Calculated properties

Calculations on Ca$_4$As$_2$O(001) [I4/mmm] on top of MgO(100) [Fm$\bar{3}$m] with r2SCAN+rVV10 with HSE06 band edges yield a valence-band offset (Ca$_4$As$_2$O minus MgO) of 2.84 eV and a conduction-band offset (Ca$_4$As$_2$O minus MgO) of -1.99 eV.

With r²SCAN, we obtain for AlZn$_4$Au$_3$Ca$_2$ (space group P$\bar{4}$m2) an imaginary part of the interband dielectric function at 0.5 eV of 90, an imaginary part of the interband dielectric function at 0.75 eV of 49, an imaginary part of the interband dielectric function at 1 eV of 32, an imaginary part of the interband dielectric function at 1.25 eV of 21, an imaginary part of the interband dielectric function at 1.5 eV of 20 and an imaginary part of the interband dielectric function at 2 eV of 14.

With r²SCAN, we obtain for GaZn$_3$Mn$_2$ (space group C2/m) a largest on-site spin moment (sphere-integrated) of 3.79 μ_B.

With r2SCAN+rVV10, we obtain for RuMnSe$_2$ (space group P$\bar{4}$m2) (at 600 K) a median group speed of heat-carrying modes in the direction of best heat conduction of 1.8 km/s and a median lifetime of the phonons responsible for heat conduction along the easiest heat-flow direction of 9.7 ps.

Calculations on ordered In$_{0.25}$Ga$_{0.75}$N (space group Cm) with r²SCAN (remark: signs depend on the cell's orientation) yield a piezoelectric stress coefficient e$_{31}$ of 0.52 C/m2, a piezoelectric stress coefficient e$_{32}$ of -0.37 C/m2, a piezoelectric stress coefficient e$_{33}$ of -0.08 C/m2 and a piezoelectric stress coefficient e$_{35}$ of -0.05 C/m2.

With r²SCAN, we obtain for PtAg$_2$Cs$_2$Te$_3$ (space group P2$_1$/m) a calculated band gap of 0.00 eV.

With r2SCAN with spin–orbit coupling, we obtain for AlNb$_3$As$_6$O$_{24}$ (space group R3) a r2SCAN E$_g$ w/ SOC of 3.71 eV.

With r²SCAN, we obtain for ScInF6 (space group R-3) a mean phonon frequency ⟨ω⟩ for Sc atoms of 313 1/cm, a mean phonon frequency ⟨ω⟩ for In atoms of 186 1/cm and a mean phonon frequency ⟨ω⟩ for F atoms of 279 1/cm.

Calculations on Au$_3$Rb$_2$CsSb$_2$ (space group R$\bar{3}$m) with r2SCAN+rVV10 yield a m$_e$* of 0.31 m0.

Calculations on the point defect $\mathrm{Mo_{Nb}}$ (site 1 of 2) in WNb$_2$ZrN$_4$ (space group P3m1) (1 in 8) with r²SCAN yield a substitution energy E$_{sub}$ of 1.83 eV.

Calculations on P on In's site in CuPt-ordered InGaP2 (space group R3m) with r2SCAN with HSE06 band edges (remark: further charges may be stable) yield a 0–0 transition energy for electron capture starting from charge state +2 of 0.87 eV, a relaxation energy E$_{rel}$ (electron capture, initial charge +2) of 0.57 eV, an average phonon energy ⟨ħω⟩ for electron trapping at a defect of charge +2 of 25 meV, a Huang–Rhys factor S (lower bound, electron capture, q = +2) of 23.2 and a classical barrier for electron capture by multiphonon emission at a center of charge +2 of 0.04 eV.

With r²SCAN, we obtain for TaGa$_2$PO$_8$ (space group Cmmm) (at 6 GPa) a bulk modulus B of 267 GPa.

Calculations on amorphous Si61Al34Sc5 oxynitride with 28% N with r²SCAN (remark: a learned potential made the glass) yield a formation energy of -2.414 eV per atom.

With r²SCAN, we obtain for Al$_2$In$_4$PSb$_5$ (space group P3m1) (-1.5% biaxial strain in the (0001) plane) a softest optical mode frequency at q = 0 (negative if unstable) of 24.86 1/cm.

With PBEsol, we obtain for Li$_6$AsBi (space group P$\bar{6}$m2) a single-crystal elastic constant C33 of 80.72 GPa, a single-crystal elastic constant C44 of 17.60 GPa, a VRH Poisson's ratio of 0.178, a longitudinal sound speed in the polycrystalline material of 4.152 km/s, a S-wave velocity of the polycrystalline material of 2.598 km/s and a Debye temperature from elastic wave velocities of 324.1 K.

With r²SCAN, we obtain for NbZrSrBaO$_6$ (space group F$\bar{4}$3m) a Re ε$_r$ at 633 nm wavelength of 1.6 and an Im(ε) at 633 nm of 0.16.

Calculations on PtRhB (space group Pmn2$_1$) with r²SCAN (remark: metallic, and in good metals electrons carry most of the heat) yield a Pugh ratio (K/G) of 3.66, a speed of sound (longitudinal) of 5.00 km/s, a S-wave velocity V$_S$ of 2.24 km/s, a Debye velocity of 2.52 km/s, a Debye temp. of 324 K and a theoretical minimum κ$_L$ of 0.98 W/(m K).

Calculations on CuCoY$_2$ (space group P4/mmm) with HSE06 (remark: not the ground state; doubtful) yield a softest optical mode frequency at q = 0 (negative if unstable) of 96.18 1/cm.

With r²SCAN, we obtain for AuCu$_3$Sr$_2$As$_4$ (space group P$\bar{4}$m2) an electric field gradient (EFG) V$_{zz}$ at strontium nuclei of 0.53 ×10²¹ V/m², a (V$_{xx}$ − V$_{yy}$)/V$_{zz}$ at the Sr site of 0.31, a Sr quadrupolar coupling magnitude of 3.89 MHz and a highest pure quadrupole resonance frequency of strontium of 0.643 MHz.

Calculations on ordered Mg$_{0.25}$Cd$_{0.5}$Hg$_{0.25}$Te (space group Pm) (at 2 GPa) with PBE0 yield a softest optical mode frequency at q = 0 (negative if unstable) of 21.26 1/cm.

With r²SCAN, we obtain for ordered Mg$_{0.5}$Zn$_{0.5}$O (space group P3m1) (2 + 2 superlattice) a VRH shear modulus G of 46.44 GPa, a polycrystalline Young's modulus (Hill) of 125.2 GPa, a VRH Poisson's ratio of 0.347, a longitudinal sound speed in the polycrystalline material of 6.815 km/s, a S-wave velocity of the polycrystalline material of 3.295 km/s and a Debye temperature from elastic wave velocities of 484.2 K.

Calculations on spinel Co3Se4 (space group Fd-3m) with r²SCAN yield a magnetic moment per atom of 0.00 μB per atom.

With r²SCAN, we obtain for Mo$_3$Al$_4$Mn$_2$Mg$_2$O$_{16}$(10$\bar{1}$0) surface (space group P6$_3$mc) a surface formation energy of 1.62 J/m².

With WC, we obtain for RuMoSi (space group Pnma) (remark: doubtful: it includes the strain energy of another functional's geometry) a formation energy from the elements of -0.39 eV per atom.

With r2SCAN+rVV10 with HSE06 band edges, we obtain for the Hf$_3$Te$_2$(001) [I4/mmm]/CuGaS$_2$(101) [I$\bar{4}$2d] contact (remark: this method failed a lab check: a barrier's change between two metals on one substrate) an electron Schottky barrier of 0.75 eV and a hole Schottky barrier of 1.44 eV.

With r²SCAN, we obtain for InZn$_2$Sc (space group Ama2) an avg. Bader vol. (Sc) of 12.3 Å3, an avg. Bader vol. (Zn) of 18.6 Å3 and an avg. Bader vol. (In) of 24.1 Å3.

Calculations on Na$_2$CsSb (space group Pmmn) with r2SCAN+rVV10 yield a m$_e$* of 0.17 m0.

With r²SCAN, we obtain for AlNi$_5$Mn$_2$ (space group Fmmm) an Al quadrupolar coupling magnitude of 0.950 MHz and a highest pure quadrupole resonance frequency of aluminum of 0.285 MHz.

With SCAN+rVV10, we obtain for CrY$_2$MgB (space group P4/mmm) a magnetic moment per atom of 0.55 μB per atom.

With r2SCAN with spin–orbit coupling, we obtain for CdZnO2 (space group P-4m2) (remark: The undoped crystal's own electrons and holes change the coefficient by 10 μV/K or more up to 10¹⁹ per cm³ at 600 K and up to 10²⁰ at 900 K, and the second set's often at heavier doping and lower temperature too. Those values, of which some even have their sign reversed, hang on the gap, and on giving electrons and holes the same relaxation time. r2SCAN usually makes a gap too narrow. HSE06 gives these bands a gap of 1.44 eV) an a-axis electrical conductivity per relaxation time σ/τ of the undoped material at 300 K of 0.0022 ×10¹⁸ per Ω m s, an a-axis electrical conductivity per relaxation time σ/τ of the undoped material at 600 K of 0.20 ×10¹⁸ per Ω m s, an a-axis electrical conductivity per relaxation time σ/τ of the undoped material at 900 K of 1.0 ×10¹⁸ per Ω m s, a c-axis electrical conductivity per relaxation time σ/τ of the undoped material at 300 K of 0.0018 ×10¹⁸ per Ω m s, a c-axis electrical conductivity per relaxation time σ/τ of the undoped material at 600 K of 0.17 ×10¹⁸ per Ω m s and a c-axis electrical conductivity per relaxation time σ/τ of the undoped material at 900 K of 0.93 ×10¹⁸ per Ω m s.

Calculations on the point defect $\mathrm{P_{Si}}$ in stannite CdCu$_2$SiTe$_4$ (space group I$\bar{4}$2m) with r2SCAN+rVV10 with HSE06 band edges yield a 0–0 transition energy for electron capture starting from charge state +1 of 0.67 eV, a relaxation energy E$_{rel}$ (electron capture, initial charge +1) of 0.12 eV, an average phonon energy ⟨ħω⟩ for electron trapping at a defect of charge +1 of 17 meV, a Huang–Rhys factor S (lower bound, electron capture, q = +1) of 7.0, a classical barrier for electron capture by multiphonon emission at a center of charge +1 of 0.64 eV and an emission maximum assuming radiative electron capture by a center of charge +1 of 0.55 eV.

Calculations on CuTa$_4$Si (space group I422) with r²SCAN yield a density of states at the Fermi level of 0.53 per eV per atom.